Simulation summary

At the r²SCAN level, Y2TiIr2 [C2/c] shows a worst-axis ρ_0λ of 26.5 ×10⁻¹⁶ Ω m².
According to r²SCAN, SrPt₂SnGe [#129] has a worst-axis ρ_0λ of 38.8 ×10⁻¹⁶ Ω m².
At the r²SCAN level, Pd4GaAs [Pnma] shows a worst-axis ρ_0λ of 28.3 ×10⁻¹⁶ Ω m².
At the r²SCAN level, Ag₅Zn₂Sn [#139] shows a worst-axis ρ_0λ of 12.6 ×10⁻¹⁶ Ω m².
At the r²SCAN level, Ni₃GaGe₃ [#148] shows a worst-axis ρ_0λ of 23.1 ×10⁻¹⁶ Ω m².
At the r²SCAN level, MnPdAs [#189] shows a worst-axis ρ_0λ of 29.7 ×10⁻¹⁶ Ω m² and a current spin polarization of 76 %.
At the r²SCAN level, Hf₂Ni₃Cu₂ [#12] shows a worst-axis ρ_0λ of 20.9 ×10⁻¹⁶ Ω m².
At the r²SCAN level, Nb₃Au [#65] shows a worst-axis ρ_0λ of 15.2 ×10⁻¹⁶ Ω m².
According to r²SCAN, NbNi₂Pt₆ [#12] has a worst-axis ρ_0λ of 22.6 ×10⁻¹⁶ Ω m².
At the r²SCAN level, RhPt₇B₃ [#8] shows a worst-axis ρ_0λ of 13.0 ×10⁻¹⁶ Ω m².
At the r²SCAN level, La₄CO₃ [#13] shows a worst-axis ρ_0λ of 19.5 ×10⁻¹⁶ Ω m².
According to r²SCAN, La₂Ni₃CuAs₄ [#115] has a worst-axis ρ_0λ of 34.9 ×10⁻¹⁶ Ω m².
At the r²SCAN level, Sc₂Fe₃Rh [#194] shows a worst-axis ρ_0λ of 23.9 ×10⁻¹⁶ Ω m² and a current spin polarization of 30 %.
At the r2SCAN+rVV10 level, AsP [P-3m1] shows a worst-axis ρ_0λ of 317 ×10⁻¹⁶ Ω m².
At the r²SCAN level, Ag3Zn2Al3 [P-1] shows a worst-axis ρ_0λ of 14.3 ×10⁻¹⁶ Ω m².
According to r²SCAN, Ag₃Au₄Ge [#139] has a worst-axis ρ_0λ of 17.5 ×10⁻¹⁶ Ω m².
At the r²SCAN level, HfPd₂Bi [#123] shows a worst-axis ρ_0λ of 22.2 ×10⁻¹⁶ Ω m².
At the r²SCAN level, HfZrCoAs [#11] shows a worst-axis ρ_0λ of 28.7 ×10⁻¹⁶ Ω m².
At the r²SCAN level, Ti₄NbN [#15] shows a worst-axis ρ_0λ of 26.4 ×10⁻¹⁶ Ω m².
At the r²SCAN level, Au2Zn3 [Fdd2] shows a worst-axis ρ_0λ of 15.4 ×10⁻¹⁶ Ω m².
At the r2SCAN+rVV10 level, Y₂AlSb [#38] shows a worst-axis ρ_0λ of 56.2 ×10⁻¹⁶ Ω m².
At the r²SCAN level, SrPd2Sn2 [C2/m] shows a worst-axis ρ_0λ of 19.3 ×10⁻¹⁶ Ω m².
At the r²SCAN level, Nb6CrRu5 [Cmmm] shows a worst-axis ρ_0λ of 16.6 ×10⁻¹⁶ Ω m².
According to r²SCAN, V₈Rh [#139] has a worst-axis ρ_0λ of 10.4 ×10⁻¹⁶ Ω m² and a current spin polarization of 4 %.